Calculated properties

monoclinic AgFeO₇P₂ (P2₁/c, no. 14) by r2SCAN+U shifted to the HSE06 gap -> refractive index at long wavelengths 1.80, electronic permittivity 3.25, refractive index at 589 nm 1.85, birefringence at long wavelengths 0.022, birefringence at 589 nm 0.020, Abbe number 21
rhombohedral In₁₂Ir₆Sr (R3̄m, no. 166), 193Ir Mössbauer spectrum by DFT-r2SCAN -> isomer shift against Ir metal (Ir) -0.53 mm/s
K2ZrGe2O7 (C2/c) by DFT-r2SCAN -> electron Frohlich coupling 2.63, electron polaron binding 158 meV, electron polaron mass 0.86 m_e, hole Frohlich coupling 8.01, mean longitudinal polar phonon 58 meV
orthorhombic BaF₄Ni (Cmc2₁, no. 36), neutral nickel vacancy defect, Ni-rich limit by r2SCAN+U -> change of net moment 0.0 μB